| Compound | Symmetry | Case | Method | Remark | ΔHf (EF = E_VBM + Eg/2) [eV] |
|---|---|---|---|---|---|
| KNdS2 | R-3m | Pm on Nd's site, in the growth that favours it most | r2SCAN+rVV10 with HSE06 band edges | - | -0.02 |
| chalcopyrite ZnGeAs2 | I-42d, #122 | zinc-on-germanium antisite (ZnGe), in the growth that favours it most | r2SCAN with HSE06 band edges | further charges may be stable | 0.27 |
| Bi2S6O21 | P-1, #2 | chlorine incorporated on the oxygen sublattice (ClO), site 2i at 0.23 0.7 0.03, in the growth that favours it most | r2SCAN with HSE06 band edges | - | 1.90 |
| diamond-cubic Ge | Fd-3m, #227 | antimony on a lattice site (SbGe), in the growth that favours it most | r2SCAN with HSE06 band edges | further charges may be stable | 0.77 |
| orthorhombic Y2W3O12 | Pbcn, #60 | fluorine incorporated on the oxygen sublattice (FO), site 8d at 0.24 0.18 0.48, in the growth that favours it most | r2SCAN with HSE06 band edges | - | 1.15 |
| ordered CuGa0.5Al0.5SeS | C2, #5 | fluorine incorporated on the selenium sublattice (FSe), in the growth that favours it most | r2SCAN with HSE06 band edges | further charges may be stable | 2.13 |
| MgTe2O5 | Pbcn, #60 | lithium incorporated on the magnesium sublattice (LiMg), in the growth that favours it most | r2SCAN with HSE06 band edges | - | -0.27 |
| BeTe | F-43m, #216 | tellurium-site vacancy (VTe), in the growth that favours it most | r2SCAN with HSE06 band edges | further charges may be stable | 3.76 |
| Bi3InMo2O12 | C2/c, #15 | vanadium incorporated on the indium sublattice, in the growth that favours it most | r2SCAN with HSE06 band edges | - | 0.04 |
| CaMgGe2O6 | C2/c | Ge vacancy, in the growth that favours it most | r2SCAN with HSE06 band edges | - | 4.74 |
| CaGeSiO5 | C2/c, #15 | lanthanum incorporated on the calcium sublattice (LaCa), in the growth that favours it most | r2SCAN with HSE06 band edges | - | 0.15 |
| K2NiF4-type Ca2SiO4 | - | silicon-site vacancy (VSi), in the growth that favours it most | r2SCAN with HSE06 band edges | - | -0.36 |
| TbPtSb | F-43m, #216 | oxygen incorporated on the antimony sublattice (OSb), in the growth that favours it most | r2SCAN with HSE06 band edges | - | 3.98 |
| ErBi2O4Cl | P4/mmm, #123 | chromium incorporated on the erbium sublattice (CrEr), in the growth that favours it most | r2SCAN with HSE06 band edges | - | 1.58 |
| Cs3Bi2Br9 perovskite | - | selenium incorporated on the bromine sublattice (SeBr), site 3e at 0.5 0 0, in the growth that favours it most | r2SCAN+rVV10 with HSE06 band edges | - | 1.04 |
| SiS2 | P21/c | Si on S's site, site 4e at 0.23 0.61 0.51, in the growth that favours it most | r2SCAN+rVV10 with HSE06 band edges | further charges may be stable | 2.62 |
| NaSi | C2/c, #15 | antimony incorporated on the silicon sublattice (SbSi), site 8f at 0.06 0.2 0.69, in the growth that favours it most | r2SCAN with HSE06 band edges | - | 1.67 |
| MgBeSn2As4 | I-4, #82 | beryllium-site vacancy (VBe), in the growth that favours it most | r2SCAN+rVV10 with HSE06 band edges | - | 1.32 |
| Ba3SnTeS4 | Cmcm, #63 | fluorine incorporated on the sulfur sublattice (FS), site 8f at 0 0.11 0.55, in the growth that favours it most | r2SCAN+rVV10 with HSE06 band edges | - | 1.08 |
| NaPrTe2 | Fd-3m, #227 | sodium-on-praseodymium antisite (NaPr), in the growth that favours it most | r2SCAN+rVV10 with HSE06 band edges | further charges may be stable | 0.49 |
| LaBi3Se6 | P21/m, #11 | lanthanum-on-bismuth antisite (LaBi), site 2e at 0.97 0.25 0.69, in the growth that favours it most | r2SCAN+rVV10 with HSE06 band edges | - | 0.07 |
| CuBSe2 | Pna21, #33 | selenium-on-boron antisite (SeB), in the growth that favours it most | r2SCAN with HSE06 band edges | - | 2.06 |
| ordered ZnSe0.2S0.8 | I-4m2, #119 | fluorine incorporated on the sulfur sublattice (FS), site 4f at 0 0.5 0.05, in the growth that favours it most | r2SCAN with HSE06 band edges | - | 1.03 |
| Bi2Mg4O9 | P-3c1, #165 | native bismuth interstitial (Bi_i), in equilibrium with the phases into which the crystal would decompose | r2SCAN with HSE06 band edges | further charges may be stable | 1.94 |
| HfS2 | Fd-3m, #227 | lithium interstitial defect (Li_i), in the growth that favours it most | r2SCAN with HSE06 band edges | Its formation energy is below zero at every Fermi level, so either the crystal takes up this defect in bulk, or a competing phase that would limit it isn't listed | -1.17 |
| SbAsSe3 | Pnma | Sn on As's site, in the growth that favours it most | r2SCAN+rVV10 with HSE06 band edges | further charges may be stable | 0.11 |
| Bi2Te2O5(TeO3)2 | P21/c, #14 | native tellurium interstitial (Te_i), in the growth that favours it most | r2SCAN with HSE06 band edges | - | 3.03 |
| TlBiS2 | R-3m | interstitial S, in the growth that favours it most | r2SCAN+rVV10 with HSE06 band edges | - | 1.02 |
| CdAs2 | I4122, #98 | selenium incorporated on the arsenic sublattice (SeAs), in the growth that favours it most | r2SCAN+rVV10 with HSE06 band edges | further charges may be stable | 0.85 |
| CaSn2F6 | P-1, #2 | antimony incorporated on the tin sublattice (SbSn), site 2i at 0.49 0.24 0.13, in the growth that favours it most | r2SCAN+rVV10 with HSE06 band edges | further charges may be stable | 0.53 |
| La2O2Se | P-3m1 | Se on O's site, in the growth that favours it most | r2SCAN with HSE06 band edges | - | 1.86 |
| MgAl2O4 | Cmcm | Al vacancy, in the growth that favours it most | r2SCAN with HSE06 band edges | - | -0.43 |